Calculated properties

When migration of the Si interstitial in corundum Al2O3 (q = +4) is calculated with DFT-HSE06 (remark: r2SCAN's barrier changed by +0.51 eV from the smaller supercell to the larger, so it may not be converged in the cell's size; r2SCAN's value in the smaller cell, where this and the later corrections are taken, differs from the larger cell's by 0.51 eV; this method missed its lab check), the migration barrier in all three dimensions is 3.21 eV. We ran r2SCAN+U on Pu4RbO12 (P-1) and found that its formation energy relative to the convex hull is 159 meV atom⁻¹ and its D_calc is 6.83 g/cm³.